DFT results

Q: What does HSE06 give for Sn2SiGe (Imm2, no. 44)?
A: The mixing energy relative to SnGe and SnSi in the P-6m2 structure is 3.503 meV/atom.